First-principles data

With r2SCAN+U, we obtain for Mn3O4 (I41/a) an energy above the convex hull of 13 meV/atom and a mass per unit volume of 4.85 g/cc. When Mn3O4 (hausmannite, I41/amd) is measured, the density is 4.8 g/cm³ (artificial oxide, specific gravity).